Computed values

r²SCAN with HSE06 band edges run on ordered Mg0.125Zn0.875Se (space group F-43m, no. 216), Ti_Mg (remark: further charges may be stable) finished: number of unpaired spins in charge state +2 = 0.00, number of unpaired spins in charge state +1 = 1, number of unpaired spins in charge state 0 = 2